First-principles data

- Co2NiAlC (P4/mmm): DFT (r2SCAN) hull distance 158 meV atom⁻¹, atomisation energy per atom 5.17 eV atom⁻¹, total density of states (TDOS) at EF 0.53 per eV per atom, bare Sommerfeld coefficient 6.30 mJ/(mol K²), density ρ 6.94 g/cc
- Au7P10I (P-31m, #162): DFT (r2SCAN) lattice vibrational entropy at 50 K 121 J/(mol K), lattice vibrational entropy at 100 K 256 J/(mol K), lattice vibrational entropy at 200 K 459 J/(mol K), lattice vibrational entropy at 298 K 607 J/(mol K), lattice vibrational entropy at 600 K 898 J/(mol K), lattice vibrational entropy at 1000 K 1123 J/(mol K)
- Y7PdSe5 (Cmcm, #63): r2SCAN+rVV10 hull distance 13 meV atom⁻¹, atomisation energy per atom 5.44 eV atom⁻¹, total density of states (TDOS) at EF 0.44 per eV per atom, bare Sommerfeld coefficient 13.4 mJ/(mol K²), density ρ 5.83 g/cc
- Fe81P19 amorphous alloy: DFT (r2SCAN) (remark: a learned potential made the glass) vibrational entropy (300 K) 3.40 k_B per atom, zero-point vibrational energy 39.8 meV atom⁻¹
- La4Fe3C5 (C2/m): DFT (r2SCAN) hull distance 67 meV atom⁻¹, atomisation energy per atom 5.82 eV atom⁻¹, total density of states (TDOS) at EF 0.52 per eV per atom, bare Sommerfeld coefficient 14.6 mJ/(mol K²), density ρ 6.18 g/cc
- LaY2Te3 (P-3m1, #164): r2SCAN+rVV10 hull distance 18 meV atom⁻¹, atomisation energy per atom 5.05 eV atom⁻¹, total density of states (TDOS) at EF 0.58 per eV per atom, bare Sommerfeld coefficient 8.28 mJ/(mol K²), density ρ 6.36 g/cc, formation energy with SOC -1.639 eV atom⁻¹
- Ta2OsC3 (P-62m, #189): a learned potential, harmonic, at constant volume, without any electrons' part, on a structure that the potential relaxed and DFT didn't harmonic phonon heat capacity at 298 K calculated with a machine-learned potential 105.6 J/(mol K)
- RbTiBr3 (P6_3/mmc, #194), -1.6% biaxial strain in the (11-20) plane: PBEsol+DMFT Sommerfeld parameter γ 50.55 mJ/(mol K²)
- Y3Mn2Co7 (R-3m, #166): DFT (r2SCAN) hull distance 35 meV atom⁻¹, atomisation energy per atom 4.45 eV atom⁻¹, total density of states (TDOS) at EF 0.60 per eV per atom, bare Sommerfeld coefficient 16.9 mJ/(mol K²), density ρ 7.20 g/cc
- Li4Ce3Ge4 (Immm): DFT (r2SCAN) hull distance 0.0 meV atom⁻¹, atomisation energy per atom 3.78 eV atom⁻¹, total density of states (TDOS) at EF 0.56 per eV per atom, bare Sommerfeld coefficient 14.5 mJ/(mol K²), density ρ 5.44 g/cc
- Sc4MnAg3 (P4/mmm, #123): DFT (r2SCAN) hull distance 21 meV atom⁻¹, atomisation energy per atom 3.70 eV atom⁻¹, total density of states (TDOS) at EF 0.86 per eV per atom, bare Sommerfeld coefficient 16.16 mJ/(mol K²), density ρ 5.85 g/cc
- Co4RuNi (P-6m2, #187): PBEsol+DMFT Sommerfeld parameter γ 85.62 mJ/(mol K²)
- Ca2MgPd4Sn3 (P-4m2, #115): DFT (r2SCAN) hull distance 62 meV atom⁻¹, atomisation energy per atom 3.92 eV atom⁻¹, total density of states (TDOS) at EF 0.50 per eV per atom, bare Sommerfeld coefficient 11.7 mJ/(mol K²), density ρ 6.72 g/cc, formation energy with SOC -0.707 eV atom⁻¹
- Cu2NiPSe4 (P1): DFT (r2SCAN) hull distance 107 meV atom⁻¹, atomisation energy per atom 3.40 eV atom⁻¹, total density of states (TDOS) at EF 0.12 per eV per atom, bare Sommerfeld coefficient 2.32 mJ/(mol K²), density ρ 5.46 g/cc
- CaMgSn (Pnma, #62): DFT (r2SCAN) hull distance 0.0 meV atom⁻¹, atomisation energy per atom 3.00 eV atom⁻¹, total density of states (TDOS) at EF 0.04 per eV per atom, bare Sommerfeld coefficient 0.27 mJ/(mol K²), density ρ 3.76 g/cc, formation energy with SOC -0.651 eV atom⁻¹
- Hf3Pd4Sb4 (Pm, #6): DFT (r2SCAN) hull distance 108 meV atom⁻¹, atomisation energy per atom 4.80 eV atom⁻¹, total density of states (TDOS) at EF 0.14 per eV per atom, bare Sommerfeld coefficient 3.5 mJ/(mol K²), density ρ 10.55 g/cc, formation energy with SOC -0.639 eV atom⁻¹